Simulation summary

Crystal & Space group & Method & Result \\
\hline
NiCoB2 & #31 & PET-OMat-S (machine-learned potential) & cell volume V 63.08 Å³; number of atoms in the cell 8; volume per atom 7.885 Å³ \\
Cd2Zn2SeTe3 & #25 & DFT (PBE) & volume of the conventional unit cell 249.1 Å³; number of formula units Z 1; volume per atom 31.14 Å³ \\